compound & space group & functional & energy above hull [meV/atom] & cohesive energy [eV/atom] & states at Fermi level [per eV per atom] & unenhanced Sommerfeld coefficient [mJ/(mol K²)] & density [g/cm³] \\
\hline
Ca4PdCu3 & Pmm2 & DFT (r2SCAN) & 8 & 3.28 & 0.40 & 7.60 & 4.03 \\